Computed values

FrInSe2 [R-3m]; HISS; conventional cell volume (hexagonal axes) 369.0 Å³; number of atoms in the cell 12
bismuth selenide iodide [P6_3mc, no. 186]; PET-OMat-S+D3(BJ) (machine-learned potential); conventional cell volume 202.3 Å³; number of atoms in the cell 6